First-principles data

Cd2Ru(CN)6 in P-31m; DFT (r2SCAN); incompressibility K 64.0 GPa
Ba8Rh3Se in R-3m; r2SCAN+rVV10; incompressibility K 11.2 GPa
La3GaC in C2/m; DFT (r2SCAN); incompressibility K 29.9 GPa
MgCo3FeO8 in C2/m; r2SCAN+U; incompressibility K 104 GPa
Ba5Pt2Ge in I4/mcm; DFT (r2SCAN); incompressibility K 29.4 GPa
InSbTe3 in Pnma; r2SCAN+rVV10; incompressibility K 16.2 GPa